With r2SCANh, we obtain for Ba2CrRuO6 (P-6m2) a band gap by r2SCANh of 1.58 eV and an excess of the least direct gap over the band gap by r2SCANh of 0.01 eV.